First-principles data

r²SCAN run on HfTi4Fe5 (space group P4/mmm) finished: formation energy from the elements = -0.18 eV per atom
PET-OMat-S (machine-learned potential) run on Pd8Zn2Bi (space group C2/m) finished: formation energy from the elements = -0.33 eV per atom
r²SCAN run on YSc2Mo4Ge2Si2 (space group Immm) finished: formation energy from the elements = -0.57 eV per atom
r²SCAN run on UFeGa (space group Amm2) finished: formation energy from the elements = -0.14 eV per atom
r²SCAN run on NbNi8RhAl2 (space group P4/mmm) finished: formation energy from the elements = -0.41 eV per atom
r²SCAN run on K2NpW3O12 (space group R-3m) finished: formation energy from the elements = -2.52 eV per atom
PBEsol run on La2Y3Bi4Sb (space group Imm2) finished: formation energy from the elements = -1.03 eV per atom
r²SCAN run on Ni4Ga3 (space group R-3) finished: formation energy from the elements = -0.34 eV per atom
r²SCAN run on Ag3BeTe4 (space group I-42m) finished: formation energy from the elements = -0.06 eV per atom
r2SCAN+rVV10 run on Ba4GeP4 (space group P-43n) finished: formation energy from the elements = -1.15 eV per atom
PBEsol run on In5NP2As2 (space group R3m) finished: formation energy from the elements = -0.03 eV per atom
r²SCAN run on BaLaTaVO6 (space group F-43m) finished: formation energy from the elements = -3.22 eV per atom
r²SCAN run on YMgCo (space group C2/m) finished: formation energy from the elements = -0.05 eV per atom
PBEsol run on Hf6GaAl (space group P-6m2) finished: formation energy from the elements = -0.25 eV per atom
r2SCAN+rVV10 run on C8H10Br2Cl4N6O2Pd (space group P-1) finished: formation energy from the elements = -0.40 eV per atom
PET-OMat-S (machine-learned potential) run on Tl2Ga2S3Te (space group Pm) (remark: doubtful: it relaxed to a cell whose proportions differ from the given one's by over 8%) finished: formation energy from the elements = -0.27 eV per atom
r2SCAN+D4 run on KSe4S4 (space group I-4) finished: formation energy from the elements = -0.15 eV per atom
AM05 run on beta-Ti3Au (space group Pm-3n) (remark: doubtful: it includes the strain energy of another functional's geometry) finished: formation energy from the elements = -0.39 eV per atom
r2SCAN+rVV10 run on In5Ga2Bi2 (space group Cmce) finished: formation energy from the elements = 0.05 eV per atom
SCAN+rVV10 run on Mg2SO (space group Cmmm) finished: formation energy from the elements = -2.24 eV per atom
r²SCAN run on K3IrH6 (space group Fm-3m) finished: formation energy from the elements = -0.47 eV per atom
r²SCAN run on TaTiV2Pd12 (space group I4/mmm) (remark: doubtful: it includes the strain energy of another functional's geometry) finished: formation energy from the elements = -0.43 eV per atom
r2SCAN+rVV10 run on Ni3CuGe4 (space group Pm) finished: formation energy from the elements = -0.17 eV per atom
r²SCAN run on AgCuOS (space group P21/m) finished: formation energy from the elements = -0.29 eV per atom
r²SCAN run on Y4O4S3 (space group Amm2) finished: formation energy from the elements = -3.17 eV per atom
PBEsol run on SrMgPd6 (space group P4/mmm) finished: formation energy from the elements = -0.37 eV per atom
r2SCAN+rVV10 run on SnGeF8 (space group C2/m) finished: formation energy from the elements = -2.61 eV per atom
r2SCANh run on CuGa14TaN16 (space group Pmm2) finished: formation energy from the elements = -0.61 eV per atom
r2SCAN+rVV10 run on RbK2Na3Br6 (space group C2/m) finished: formation energy from the elements = -1.87 eV per atom
r2SCAN+U run on KAg23Ni7InF48 (space group P-1) finished: formation energy from the elements = -1.63 eV per atom
HSE06 run on CsRbNa2ZrTiO6 (space group Amm2) finished: formation energy from the elements = -2.53 eV per atom
HSE06 run on HfNbAu (space group P4/nmm) (remark: doubtful: it includes the strain energy of another functional's geometry) finished: formation energy from the elements = -0.37 eV per atom